{"formula": "anti-NiAs-type niobium mononitride", "xc": "r²SCAN", "unit cell volume [Å³]": 42.63, "number of atoms in the cell": 4}
{"formula": "VW3C2N2", "sg": "P3m1, No. 156", "xc": "HSE06", "unit cell volume [Å³]": 78.20, "number of formula units Z": 1}